Compound; Space group; Functional; Result
Ag₂BaGe₂; I4/mmm, No. 139; DFT-r2SCAN; "unit-cell volume 229.9 Å³; number of atoms in the cell 10; volume per atom 22.99 Å³"
Ag2Se3STa2O14; Pm; r²SCAN+D3(BJ); "unit-cell volume 302.5 Å³; number of formula units Z 1; volume per atom 13.75 Å³"
BiY₅P₆; C2/m, No. 12; DFT-r2SCAN; volume of the conventional unit cell (24 atoms) 561.4 Å³
TiK₂S₃; Cmc2₁, No. 36; DFT-PBE; unit-cell volume (24 atoms) 656.2 Å³
Rh2CoAl3; P4/mmm; DFT-PBEsol; "unit cell volume 75.20 Å³; number of atoms in the cell 6; volume per atom 12.53 Å³"
β-ZnNi; Pm3̄m, No. 221; SevenNet-l3i5 (machine-learned potential); "cell volume V 24.06 Å³; number of atoms in the cell 2"
MgGeAsP; I2₁2₁2₁, No. 24; DFT (LDA); unit cell volume (16 atoms) 362.9 Å³
UAg₂F₆; P6̄2m, No. 189; HISS; unit cell volume (9 atoms) 127.1 Å³
CaSrN₂; C2/m, No. 12; DFT-r2SCAN; "unit-cell volume 317.8 Å³; number of formula units Z 4; volume per atom 19.86 Å³"
PbGeAl₂F₁₀; C2, No. 5; DFT-PBEsol; conventional cell volume (28 atoms) 381.6 Å³
C₈H₁₆Ba₂O₁₄; P1̄, No. 2; r²SCAN+rVV10; unit cell volume (40 atoms) 385.6 Å³
CdPbGeSe₄; I4̄, No. 82; PET-MAD-S 1.6 (machine-learned potential); unit-cell volume (Z = 2) 447.6 Å³
Ti₃ZrC₂S₂; P3m1, No. 156; DFT-PBEsol; "cell volume V 102.6 Å³; number of formula units Z 1; volume per atom 12.83 Å³"
InI; Cmcm, No. 63; BEEF-vdW; unit cell volume (Z = 4) 338.4 Å³
Ir₃Si₄; Pnma, No. 62; DFT-r2SCAN; "cell volume V 406.3 Å³; number of formula units Z 4; volume per atom 14.51 Å³"
Al₂CaC₂; P2/m, No. 10; DFT-PBE; "conventional cell volume 73.99 Å³; number of atoms in the cell 5; volume per atom 14.80 Å³"
SrInGeH; P3m1; PET-OMAD-S+D3(BJ) (machine-learned potential); "unit cell volume 80.30 Å³; number of atoms in the cell 4"
PdRb₂H₂; I4/mmm, No. 139; DFT-HSE06; "unit cell volume 242.9 Å³; number of atoms in the cell 10; volume per atom 24.29 Å³"
Cd₂SnZnO₄; I4mm, No. 107; rev-vdW-DF2; "unit cell volume (Z = 2) 247.7 Å³; volume per atom 15.48 Å³"
Al₅Ir₂Ta; I4/mmm, No. 139; DFT-HSE06; "unit-cell volume 236.8 Å³; number of atoms in the cell 16"
tetragonal Ru₂Si₃; -; DFT-PBEsol; cell volume (20 atoms) 272.0 Å³
IrBaLiH₆; R3m, No. 160; DFT-r2SCAN; "cell volume V (hexagonal axes, 27 atoms) 345.6 Å³; volume per atom 12.80 Å³"
BiSn₄P₂; C2/m, No. 12; DFT-r2SCAN; volume of the unit cell (14 atoms) 361.7 Å³
ZnYbS₂; R3̄m, No. 166; DFT-PBE; "cell volume V (hexagonal axes) 233.0 Å³; number of atoms in the cell 12"
K₅CsH₄F₂; C2/m, No. 12; PET-MAD-S 1.6 (machine-learned potential); conventional cell volume (24 atoms) 535.4 Å³
defect stannite ZnGa2Se4; I-42m; MACE-MPA-0 (machine-learned potential); "volume of the conventional unit cell 352.2 Å³; number of atoms in the cell 14"
TiHf₃N₄Se₂; Cm, No. 8; DFT-r2SCAN; "volume of the conventional unit cell 290.6 Å³; number of formula units Z 2"
Al₃CuNi; P3m1, No. 156; DFT-PBE; "cell volume (5 atoms) 72.20 Å³; volume per atom 14.44 Å³"
GaNaGeSe₃S; P1, No. 1; B3LYP; "conventional cell volume 202.4 Å³; number of atoms in the cell 7; volume per atom 28.91 Å³"
K₃As; P6₃/mmc, No. 194; r²SCAN+rVV10; "unit cell volume 290.9 Å³; number of formula units Z 2"
LuS₂; P4/nmm, No. 129; DFT-r2SCAN; volume of the unit cell (6 atoms) 112.2 Å³
Zn₃TeSe₂; I2₁2₁2₁, No. 24; SevenNet-l3i5 (machine-learned potential); unit cell volume (24 atoms) 556.5 Å³